Formula & Space group & Method & Remark & Result \\
\hline
Pr12Pt7In & I4/mcm & r2SCAN & 4f levels left out & hull distance 0.0 meV per atom; electronic DOS g(E$_{F}$) 0.74 per eV per atom; band value of the electronic specific heat coefficient 34.6 mJ/(mol K²); density ρ 9.68 g cm⁻³; formation energy per atom including spin-orbit coupling -0.947 eV atom⁻¹ \\
MgRhPd$_{2}$B & P4/mmm & r2SCAN & - & hull distance 68 meV per atom; cohesion energy 4.81 eV atom⁻¹; electronic DOS g(E$_{F}$) 0.04 per eV per atom; band value of the electronic specific heat coefficient 0.55 mJ/(mol K²); density ρ 8.34 g cm⁻³ \\